formula, space group, functional, result
rhombohedral HgGaSbTe, "R3m, no. 160", r2SCAN50, conventional cell volume (hexagonal axes) 366.2 Å³; number of formula units Z 3
ZrRhPdAl, I-4m2, r2SCAN, conventional cell volume 127.8 Å³; number of formula units Z 2
SrPb3Sb2O, Imm2, PBEsol, conventional cell volume 389.9 Å³; number of formula units Z 2
rhombohedral Ge3SnO6, "R-3, no. 148", PBEsol, conventional cell volume (hexagonal axes) 364.0 Å³; number of formula units Z 3